| crystal | space group | case | theory | remark | result |
|---|---|---|---|---|---|
| Zn2MnBr8 | C2/m | - | r2SCAN+U+rVV10 shifted to the HSE06 gap | - | theoretical absorption onset relative to the band gap 0.18 eV; direct absorption onset at α = 10 μm⁻¹ 0.88 eV; α_direct at λ = 589 nm 20 per μm; theoretical maximum power conversion efficiency of a 0.5 μm thick solar cell from direct absorption 15.0 % |
| MnW5Ta6 | Immm | - | DFT (r2SCAN) | metallic, and in good metals electrons carry most of the heat | longitudinal elastic wave velocity (v_l) 4.10 km/s; speed of sound (transverse waves) 2.28 km/s; average sound velocity 2.54 km/s; Debye temp. 296 K; κ_min 0.74 W/(m K) |
| LiNb2Pd | P4/nmm | spin-orbit: if heavy | r2SCAN with the coupling to phonons | - | Sommerfeld constant from r2SCAN with any spin-orbit coupling correction included 12.56 mJ/(mol K²) |
| PaK5F9 | Cmc2_1 | - | DFT (r2SCAN) | - | magnetization 0.045 T |
| Ru2HoGe2 | I4/mmm | - | DFT (r2SCAN) | - | magnitude of the Ge quadrupole coupling constant 31.0 MHz; highest nuclear quadrupole resonance frequency of germanium 5.17 MHz |
| PbSe2O5 (lead diselenite) | P2_1/c | - | DFT (r2SCAN) | - | O 2p electron count per atom (filled states) 4.8; occupied O 2p band centre relative to the VBM -2.84 eV |
| Al8P5As3 | Amm2 | - | mTASK | - | m_e* 0.31 m0 |
| Ba2AuO3 | Cmcm | - | hybrid DFT (HSE06) | - | theoretical smallest direct band-gap energy E_g,dir 3.50 eV; theoretical E_g^SOC 3.25 eV; theoretical minimum vertical band gap in the presence of SOC 3.35 eV |
| LuBa2O4 | I4/mmm | - | hybrid DFT (HSE06) | - | magnitude of the largest O magnetic moment within atomic spheres 0.39 Bohr magnetons |
| Ag3PtSr4 | Pmm2 | - | DFT (r2SCAN) | - | theoretical E_g^SOC 0.00 eV |
| CoF3 | I4/mcm | - | r2SCAN+U | - | total magnetic moment per atom 0.00 μB per atom |
| CoFeHo | Imma | - | r2SCAN+DMFT at 600 K with a fixed double counting, paramagnetic, from the conductivity under 0.5 eV | - | ħω_p (DMFT, σ(ω) integrated from 0 to 0.5 eV) 4.24 eV |
| V5NaSe8 | Cm | - | hybrid DFT (HSE06) | - | theoretical smallest direct band-gap energy E_g,dir 0.95 eV |
| InNi4Sr2Ge3 | P-4m2 | - | DFT (r2SCAN) | - | Sr 4d contribution to N(E_F) in states per eV per Sr atom 0.48; Ni 3d contribution to N(E_F) in states per eV per Ni atom 0.68; In 5s contribution to N(E_F) in states per eV per In atom 0.047; In 5p contribution to N(E_F) in states per eV per In atom 0.49; Ge 4s contribution to N(E_F) in states per eV per Ge atom 0.044; Ge 4p contribution to N(E_F) in states per eV per Ge atom 0.53 |
| La3AgO6 | P2/m | electrons | HSE06 + spin-orbit coupling | - | Seebeck coefficient at 600 K and a carrier concentration of 1e+18 cm⁻³ -666 uV/K; Seebeck coefficient at 600 K and a carrier concentration of 1e+19 cm⁻³ -468 uV/K; Seebeck coefficient at 600 K and a carrier concentration of 1e+20 cm⁻³ -272 uV/K; Seebeck coefficient at 600 K and a carrier concentration of 1e+21 cm⁻³ -89 uV/K |
| Be2AgNaF6 | C2/c | - | DFT (r2SCAN) | - | formation energy per atom -2.95 eV atom⁻¹ |
| AgNaRbCl3 | P2_1/m | - | r2SCAN+rVV10 | - | average Rb Bader charge 0.86 e; average Na Bader charge 0.88 e; average Ag Bader charge 0.52 e; average Cl Bader charge -0.75 e |
| PtSi2 | C2/m | - | DFT (r2SCAN) | - | C46 -6.6 GPa |
| Y6PSe5 | C2/m | - | DFT (r2SCAN) | - | free-carrier plasma frequency 3.40 eV; v_F,rms 5.20 ×10⁵ m/s; ρ·λ 23.5 ×10⁻¹⁶ Ω m²; minimum plasma frequency 2.84 eV; largest principal value of ω_p 3.83 eV; ρ × λ (best axis) 19.1 ×10⁻¹⁶ Ω m² |
| CdZnTe2 | I-42d | - | r2SCAN+rVV10 | - | density ρ 5.72 g cm⁻³; energy above the convex hull of competing phases 3 meV/atom; cohesive energy of the solid 2.51 eV atom⁻¹ |
| Ca3C3S | P1 | - | DFT (r2SCAN) | - | average volume per atom 17.5 Å³/atom |
| N2H8PO3F | Pna2_1 | - | r2SCAN+rVV10 | - | formation energy per atom -1.19 eV atom⁻¹ |
| ScCu3Ba2O6 | P4/mmm | - | DFT (r2SCAN) | - | energy above the ground-state hull 58 meV/atom; cohesive energy of the solid 5.13 eV atom⁻¹; density ρ 5.91 g cm⁻³ |
| KBiHgF6 | P-31c | - | DFT (r2SCAN) | - | hole effective mass m_h* in the (001) plane 6.4 m0; hole effective mass along c 44 m0 |